Simulation summary

At the r2SCAN level, Fe₃CoGa (R-3m, No. 166) shows a magnetic moment per formula unit of 9.22 μB.
According to r2SCAN, DyAlB₄ (Cmmm, No. 65) (remark: 4f moments left out) has a total magnetic moment per formula unit of 0.00 μB.
At the r2SCAN level, tetragonal scheelite BiVO₄ (I4₁/a, No. 88) shows a magnetic moment per formula unit of 0.00 μB.
According to optB86b-vdW, FeI₂ (P-3m1, No. 164) (remark: in its own antiferromagnetic order) has a magnetic moment per formula unit of 0.00 μB.
According to HSE06, almandine garnet Fe₃Al₂Si₃O₁₂ has a total spin moment of 4.0 μB per formula unit.
At the revPBE level, FeAl (Pm-3m) (remark: other calculations of this phase find no net moment) shows a M_tot per f.u. of 0.73 Bohr magnetons.
According to r2SCAN, Co₃Cu₃H₂ (P-3m1, No. 164) has a total spin moment per formula unit of 0.00 μB.
According to r2SCAN, KNiAs₃O₉ (P-6c2, No. 188) has a magnetic moment of 0.00 μB per formula unit.